Ca₄MgTe₄S (Immm) by r2SCAN → volume of the conventional unit cell (Z = 2) 592.2 Å³
CSi₃ (R3) by PBEsol → cell volume (hexagonal axes, 36 atoms) 522.2 Å³
Al₂TeSe₄ (I4/m) by PET-MAD-S 1.6 (machine-learned potential) → volume of the conventional unit cell 377.4 Å³, number of formula units Z 2
AuAl₆Si₂ (P6̄2m) by MACE-MPA-0 (machine-learned potential) → unit cell volume 151.4 Å³, number of atoms in the cell 9
otavite (CdCO₃) by PBE0 → unit-cell volume (hexagonal axes, Z = 6) 348.0 Å³, volume per atom 11.60 Å³
TiNiPtAl (F-43m) by r2SCAN → unit cell volume 222.6 Å³, number of formula units Z 4
Ta₂Rh₅Sn (P4/mmm) by PBE → volume of the conventional unit cell 125.0 Å³, number of formula units Z 1
CsNaMn₂P₂ (P4/nmm) by r2SCAN+rVV10 → cell volume 268.6 Å³, number of atoms in the cell 12
Ba₂Mg₄P₂SbAs (I4mm) by PBEsol → volume of the unit cell 592.7 Å³, number of formula units Z 2
CsInO2 (P63/mmc) by r2SCAN+rVV10 → cell volume V (Z = 2) 133.7 Å³
InB4As5 (R3m) by SevenNet-l3i5 (machine-learned potential) (remark: doubtful: it relaxed to a cell whose proportions differ from the given one's by over 8%) → cell volume V (hexagonal axes) 477.7 Å³, number of formula units Z 3, volume per atom 15.92 Å³
antifluorite Li₂Te by PBEsol → unit cell volume 268.8 Å³, number of formula units Z 4
Ti₆SnGePt (P6̄) by PBEsol → cell volume (9 atoms) 151.7 Å³, volume per atom 16.85 Å³
Zn₂SnGeN₄ (Pc) by r2SCAN → unit-cell volume 198.1 Å³, number of atoms in the cell 16, volume per atom 12.38 Å³
Ga₃AlSb₄ (Pmm2) by r2SCAN → unit-cell volume 232.0 Å³, number of formula units Z 1
Ca₂LaPO₆ (P2₁/c) by MACE-MPA-0 (machine-learned potential) → volume of the conventional unit cell 251.5 Å³, number of formula units Z 2
Ag₂SnSe₂Te (Cmc2₁) by SevenNet-0+D3(BJ) (machine-learned potential) → volume of the conventional unit cell 698.8 Å³, number of formula units Z 4
C14H6N6Se (P-1) by r2SCAN+D4 → unit cell volume (54 atoms) 549.2 Å³, volume per atom 10.17 Å³
beta-ZnB₄O₇ by r2SCAN → unit cell volume (48 atoms) 361.9 Å³
LaCuZnAs₂ (P3m1) by r2SCAN → cell volume 105.8 Å³, number of formula units Z 1
W₂Ta (Fmmm) by PBE → cell volume V (12 atoms) 200.8 Å³
TaZrN₂ (P6̄) by PBE → cell volume V 149.7 Å³, number of formula units Z 3
Y₂GaSn (P2₁/m) by r2SCAN → cell volume V 205.5 Å³, number of atoms in the cell 8
Ba3Sb2O6 (P-1) by HSE06 → unit cell volume (Z = 3) 678.1 Å³
CsRbInBiI₆ (R3) by r2SCAN → unit cell volume (hexagonal axes) 1475 Å³, number of formula units Z 3, volume per atom 49.17 Å³
Au2Ag8In (C2/m) by SevenNet-0 (machine-learned potential) → volume of the conventional unit cell 405.2 Å³, number of atoms in the cell 22
CaMg (Pm3̄m) by SevenNet-0 (machine-learned potential) → volume of the conventional unit cell 62.39 Å³, number of atoms in the cell 2, volume per atom 31.20 Å³
CdTe (P4₂/mnm) by SevenNet-0 (machine-learned potential) → unit cell volume (8 atoms) 304.3 Å³, volume per atom 38.04 Å³
BaSrCu₂Ga₂ (P3̄m1) by LDA → unit cell volume (6 atoms) 139.5 Å³, volume per atom 23.26 Å³
AuAlS2 (P42/m) by r2SCAN+D3(BJ) (remark: doubtful: it relaxed to a cell whose proportions differ from the given one's by over 8%) → volume of the unit cell (Z = 2) 200.7 Å³, volume per atom 25.08 Å³
ordered AlSb₀.₅P₀.₅ (R3̄m) by PET-OMAD-S (machine-learned potential) → unit cell volume (hexagonal axes, 12 atoms) 229.8 Å³
Tl₄V₂O₇ (R3̄m) by r2SCAN → volume of the unit cell (hexagonal axes) 897.8 Å³, number of formula units Z 3, volume per atom 23.02 Å³